Calculated properties

Q: What does DFT (r2SCAN) give for WOsB4 (P-6m2)?
A: The unit cell volume is 55.44 Å³ and the number of formula units Z is 1.

Task: estimate the DFT (r2SCAN) result for Ge2IrNi (Pmn2_1).
Answer: unit cell volume (Z = 2) 116.8 Å³ and volume per atom 14.60 Å³

Task: estimate the DFT (r2SCAN) result for Au2K2LaSe2 (R-3m).
Answer: unit cell volume (hexagonal axes, 21 atoms) 649.1 Å³ and volume per atom 30.91 Å³

Task: estimate the optB86b-vdW result for rhombohedral bismuth triselenide.
Answer: unit cell volume (hexagonal axes) 435.0 Å³, number of atoms in the cell 15 and volume per atom 29.00 Å³

Q: What does SOGGA give for D03 Ta3W?
A: The unit cell volume (16 atoms) is 271.9 Å³.

Q: What does DFT (r2SCAN) give for Au3InSb2 (I4/mmm)?
A: The unit cell volume (12 atoms) is 277.6 Å³.

Task: estimate the r2SCAN+D4 result for SSe2Zr2 (P2_1/m).
Answer: unit cell volume 229.5 Å³ and number of atoms in the cell 10

Task: estimate the r2SCAN+rVV10 result for Ba3PbTe4 (Pmmm).
Answer: unit cell volume 328.1 Å³, number of formula units Z 1 and volume per atom 41.01 Å³

Q: What does HSEsol+SOC give for GaGeTa4 (I422)?
A: The unit cell volume is 196.9 Å³, the number of formula units Z is 2 and the volume per atom is 16.41 Å³.

Q: What does PET-OMat-S (machine-learned potential) give for Cd2HgS4Sn (I-42m)?
A: The unit cell volume (16 atoms) is 453.1 Å³.

Task: estimate the DFT-PBEsol result for CdTe2Zn (P-4m2).
Answer: unit cell volume 122.8 Å³, number of formula units Z 1 and volume per atom 30.71 Å³

Q: What does DFT-PBE give for potassium tetrafluorogallate (KGaF4) (I4/mcm)?
A: The unit cell volume is 383.2 Å³ and the number of formula units Z is 4.

Task: estimate the DFT (r2SCAN) result for CoIr (P-6m2).
Answer: unit cell volume (Z = 1) 25.78 Å³ and volume per atom 12.89 Å³

Q: What does r2SCAN+rVV10 give for BaNi2O7Si2 (I4/mmm) (remark: not the ground state)?
A: The unit cell volume is 236.1 Å³ and the number of formula units Z is 2.

Q: What does DFT (r2SCAN) give for InMgPt2 (I4/mmm)?
A: The unit cell volume is 131.9 Å³, the number of formula units Z is 2 and the volume per atom is 16.49 Å³.

Q: What does DFT (LDA) give for Cu3S2 (R32)?
A: The unit cell volume (hexagonal axes) is 212.5 Å³ and the number of formula units Z is 3.

Q: What does DFT (LDA) give for GaHg2NaO4 (I-42m)?
A: The unit cell volume (16 atoms) is 237.0 Å³.

Task: estimate the PET-OMat-S (machine-learned potential) result for AuBi2Pd3Sb6 (R-3).
Answer: unit cell volume (hexagonal axes, Z = 3) 897.3 Å³ and volume per atom 24.92 Å³

Q: What does EAM (force field) give for AgCo3Ni2 (P-3m1)?
A: The unit cell volume is 73.81 Å³, the number of atoms in the cell is 6 and the volume per atom is 12.30 Å³.

Q: What does r2SCAN+D3(BJ) give for BrH2ISr2 (P4mm)?
A: The unit cell volume is 141.9 Å³, the number of atoms in the cell is 6 and the volume per atom is 23.65 Å³.

Q: What does vdW-DF3-opt2 give for AgAsSc2Se2 (I-4m2)?
A: The unit cell volume (12 atoms) is 329.8 Å³.

Q: What does PET-OMat-S (machine-learned potential) give for Ag2HgS2Se2Si (C2)?
A: The unit cell volume is 394.8 Å³ and the number of formula units Z is 2.

Q: What does DFT-PBEsol give for Ba2BiO6Sc (R-3)?
A: The unit cell volume (hexagonal axes, 30 atoms) is 436.9 Å³.

Q: What does hybrid DFT (HSE06) give for AgRu7 (P4/mmm)?
A: The unit cell volume is 110.4 Å³ and the number of atoms in the cell is 8.